Ga1 Pt4 Zn3 (C2/m, #12), Al on the Ga site (AlGa), 1 in 4 | DFT (PBEsol) | density of electronic states g(E) within roughly 0.4 eV on either side of the Fermi level: 0.217 states/eV per atom